Computed values

At the MACE-MPA-0 (machine-learned potential) level, CdMnCr4Se8 (F-43m) shows a unit cell volume of 1259 Å³ and a number of formula units Z of 4. According to PBEsol, TaNb₂P₃ (tantalum niobium phosphide) (I4₁md, No. 109) has a unit cell volume (24 atoms) of 372.7 Å³. According to HSE06, SrYGa₄ intermetallic (I4̄m2, No. 119) has a unit cell volume (Z = 2) of 276.6 Å³. At the PBE level, Hf2ZrTiO8 (P1) shows a unit cell volume (12 atoms) of 137.9 Å³ and a volume per atom of 11.49 Å³. According to r2SCAN+U+rVV10, titanous chloride (TiCl₃) (Fddd, No. 70) has a unit cell volume (Z = 16) of 1545 Å³. At the r²SCAN level, Sc2AsPO8 (I-4m2) shows a unit cell volume (Z = 2) of 266.2 Å³. According to PBEsol, TiPdAl intermetallic (P6̄2m, No. 189) has a unit cell volume of 136.9 Å³ and a number of formula units Z of 3. According to PBE+D3(BJ), gamma-indium(II) selenide has a unit cell volume (hexagonal axes, 12 atoms) of 351.6 Å³ and a volume per atom of 29.30 Å³. At the r²SCAN level, CsRbZnS (cesium rubidium zinc sulfide) (F4̄3m, No. 216) shows a unit cell volume (16 atoms) of 555.5 Å³. At the MS2 level, Cu₂PbAs₂ (copper lead arsenide) (I4̄2d, No. 122) shows a unit cell volume (20 atoms) of 422.0 Å³. At the vdW-DF2 level, NbAg₃Au intermetallic (Cm, No. 8) shows a unit cell volume of 196.8 Å³, a number of formula units Z of 2 and a volume per atom of 19.68 Å³. At the r²SCAN level, Na2CdSnS4 (I-4) shows a unit cell volume of 427.5 Å³ and a number of atoms in the cell of 16. At the r2SCAN+rVV10 level, AlSi₇C₇N (Pmn2₁, No. 31) shows a unit cell volume (32 atoms) of 330.2 Å³. According to r²SCAN, BaCuOSe (Cmme, No. 67) has a unit cell volume (Z = 4) of 349.9 Å³ and a volume per atom of 21.87 Å³. According to r2SCAN-L, AsTe (I4/mmm, No. 139) has a unit cell volume of 222.2 Å³, a number of atoms in the cell of 8 and a volume per atom of 27.78 Å³. At the PBEsol level, HgSnAs₂ (mercury tin arsenide) (Cm, No. 8) shows a unit cell volume (8 atoms) of 227.9 Å³ and a volume per atom of 28.48 Å³.